[r²SCAN] TiW6Cr in P4/mmm: bulk modulus = 283 GPa
[GGA-PBEsol] Pt3 Si2 Sr1 in P6/mmm, hexagonal: bulk modulus = 158 GPa
[r²SCAN+rVV10] Ca3 Cu2 P4 Sn2 in P-3m1, trigonal: bulk modulus = 51 GPa
[GGA-PBEsol] strontium nitride hydride in P-3m1, trigonal: bulk modulus = 41 GPa
[r²SCAN+rVV10] Ga1 P1 S5 Sr2 in Pnma, orthorhombic, NSP calculation: bulk modulus = 37 GPa
[GGA-PBEsol] Cr5 Si1 in Cmmm, orthorhombic: bulk modulus = 269 GPa
[r²SCAN] Al1 N2 S1 Sc4 in P-6m2, hexagonal: bulk modulus = 127 GPa
[r²SCAN+U] Ag3 O8 V2 in P-1, triclinic: bulk modulus = 72 GPa
[r²SCAN+rVV10] Sr2 Te6 Y3 in C2/m, monoclinic: bulk modulus = 39 GPa
[r²SCAN] Al2 B2 Rh3 in Cmmm, orthorhombic: bulk modulus = 222 GPa
[GGA-PBEsol] Ca3 Cu2 Mg2 P4 in P-3m1, trigonal: bulk modulus = 71 GPa
[r²SCAN] Cu2 Mg1 Si2 Sr1 in P-3m1, trigonal: bulk modulus = 76 GPa
[r²SCAN] Hf3 Se4 in Cmmm, orthorhombic: bulk modulus = 93 GPa
[r²SCANh] gadolinium hexaboride in Pm-3m, cubic: bulk modulus = 183 GPa; vs measured: bulk modulus 190 GPa (single crystal, 298 K, X-ray compression)
[r²SCAN+rVV10] Ba6 Cu1 Pt2 in C2/m, monoclinic: bulk modulus = 13 GPa
[r²SCAN] Nb3 Se4 in P63/m, hexagonal: bulk modulus = 77 GPa